r2SCAN+rVV10 gives Tl2HfI6 (R-3) an electron eff. mass (ab plane) of 2.1 m0 and an electron effective mass along c of 1.5 m0.

r2SCAN gives U2TaS6 (P2_1/c) an effective mass of electrons along the crystallographic b axis of 1.8 m0, an electron m* at 5° relative to the c axis of 6.1 m0 and an electron effective mass at 5° from the normal to the bc plane of 15 m0.

r2SCAN+U gives Li2MoO3 (C2/m) an effective mass of electrons along the crystallographic b axis of 1.3 m0, an effective mass mn* for electrons 8° away from [101] of 1.4 m0 and an effective mass mn* for electrons 7° away from [10−1] of 3.1 m0.

r2SCAN predicts that NaTlSO4 (P31c) has an electron eff. mass (ab plane) of 0.82 m0 and an electron effective mass along c of 1.0 m0.

r2SCAN+rVV10 predicts that Rb2CdAsH (P2_1/m) has an effective mass of electrons along the crystallographic b axis of 0.22 m0, a conduction-band effective mass along the bc-plane normal of 0.49 m0 and an electron effective mass along c of 0.58 m0.

r2SCAN gives RbCuZnS2 (Cmme) an electron effective mass along c of 0.40 m0, an a-axis electron effective mass of 0.44 m0 and an effective mass of electrons along the crystallographic b axis of 0.54 m0.

r2SCAN+rVV10 predicts that Rb4InAsCl12 (P4/mmm) has an electron eff. mass (ab plane) of 1.1 m0 and an electron effective mass along c of 1.3 m0.

r2SCAN+rVV10 gives PdTaF6 (C2/m) an effective mass of electrons along the crystallographic b axis of 25 m0 and an electron m* at 2° relative to the c axis of 50 m0.

r2SCAN+rVV10 predicts that Ba2CdAs2 (Cmc21) has an effective mass of electrons along the crystallographic b axis of 0.16 m0, an electron effective mass along c of 0.19 m0 and an a-axis electron effective mass of 0.24 m0.

r2SCAN+U gives Ca2NbVO6 (P-1) an effective mass mn* for electrons 13° away from [1−10] of 0.55 m0 and an effective mass mn* for electrons 13° away from [110] of 0.59 m0.

r2SCAN gives Ca2LaRuO6 (P2_1/c) an effective mass of electrons along the crystallographic b axis of 2.5 m0, an electron effective mass at 18° from the normal to the bc plane of 6.2 m0 and an electron m* at 18° relative to the c axis of 31 m0.

r2SCAN predicts that CsRbAt2O6 (Pm) has an electron effective mass along c of 0.31 m0, an effective mass of electrons along the crystallographic b axis of 0.42 m0 and an a-axis electron effective mass of 0.83 m0.

r2SCAN+rVV10 gives CsGaSbH (P3m1) an electron eff. mass (ab plane) of 0.060 m0 and an electron effective mass along c of 0.81 m0.

r2SCAN gives K2NaIrO4 (I-4) an electron eff. mass (ab plane) of 1.0 m0 and an electron effective mass along c of 5.0 m0.

r2SCAN gives LiNbSe3 (Cc) an electron m* at 3° relative to the c axis of 1.3 m0, an effective mass of electrons along the crystallographic b axis of 3.1 m0 and an electron effective mass at 3° from the normal to the bc plane of 5.4 m0.

r2SCAN gives K2SnS6O21 (P-3) an electron eff. mass (ab plane) of 3.0 m0 and an electron effective mass along c of 6.7 m0.